crystal	symmetry	method	remark	result
monoclinic RbCdBiBr2Cl4	C2, #5	DFT-LDA	-	cell volume (Z = 2) 568.6 Å³
monoclinic ZnGe2O5	C2/c, #15	DFT (r2SCAN)	-	unit cell volume (32 atoms) 362.8 Å³
Li4RhO4	I4/m	SevenNet-l3i5 (machine-learned potential)	-	cell volume 194.1 Å³; number of atoms in the cell 18
monoclinic K2EuSiSe5	P21/c, #14	r²SCAN0	-	cell volume (36 atoms) 1040 Å³
monoclinic BaAgF6	C2/m, #12	SG4	-	unit cell volume 239.3 Å³; number of formula units Z 2; volume per atom 14.96 Å³
SrNiAgZn2	Cmcm	r²SCAN+rVV10	-	unit cell volume (Z = 4) 386.5 Å³
tetragonal CaSr2InO	P4/mmm, #123	MACE-MPA-0 (machine-learned potential)	-	conventional cell volume (5 atoms) 134.4 Å³; volume per atom 26.88 Å³
trigonal Mo2OsIr2N	P3m1, #156	DFT (r2SCAN)	-	cell volume V 78.06 Å³; number of atoms in the cell 6
Zn3STe2	Imm2	DFT (r2SCAN)	-	cell volume V 303.4 Å³; number of atoms in the cell 12
HgCd4O5	I4/m	DFT (r2SCAN)	-	unit cell volume 266.0 Å³; number of formula units Z 2
orthorhombic TaWO4	Cmmm, #65	DFT (PBEsol)	-	unit-cell volume (12 atoms) 136.0 Å³
monoclinic La3P2Se	C2/m, #12	hybrid DFT (HSE06)	-	cell volume V 332.4 Å³; number of atoms in the cell 12
tetragonal Mg4Pd5Ga	P4/mmm, #123	DFT (r2SCAN)	-	unit-cell volume (Z = 1) 154.6 Å³; volume per atom 15.46 Å³
monoclinic HPbSeCl	C2/m, #12	r²SCAN+rVV10	-	volume of the conventional unit cell 388.8 Å³; number of formula units Z 4; volume per atom 24.30 Å³
monoclinic PbBiSe2Br	C2/m, #12	hybrid DFT (HSE06)	-	volume of the conventional unit cell (20 atoms) 650.0 Å³
trigonal Li2HfAs2	P-3m1, #164	DFT (r2SCAN)	-	unit-cell volume (Z = 1) 91.70 Å³
ScAgSn2O6	I-42m	DFT (PBEsol)	-	unit-cell volume 241.6 Å³; number of formula units Z 2
rhombohedral CdPbTe2	R-3m, #166	DFT (r2SCAN)	-	volume of the conventional unit cell (hexagonal axes) 377.1 Å³; number of atoms in the cell 12
trigonal Cu3ScO6	P-3m1, #164	DFT (r2SCAN)	-	unit cell volume 109.0 Å³; number of formula units Z 1
B2 LiMg	Pm-3m	DFT (PBEsol)	doubtful	volume of the unit cell 39.88 Å³; number of formula units Z 1; volume per atom 19.94 Å³
Sn3PbO8	Pm	DFT (PBEsol)	-	unit cell volume (Z = 1) 145.8 Å³; volume per atom 12.15 Å³
orthorhombic FeCoPtNi	Pmmm, #47	EAM (force field)	-	unit cell volume (4 atoms) 46.91 Å³
orthorhombic SrZn2AlGe	Fmm2, #42	DFT (PBEsol)	doubtful: it relaxed to a cell whose proportions differ from the given one's by over 8%	unit cell volume 396.5 Å³; number of formula units Z 4
cubic CuAgB2C8N8	F-43m, #216	DFT (PBEsol)	-	cell volume V (80 atoms) 1352 Å³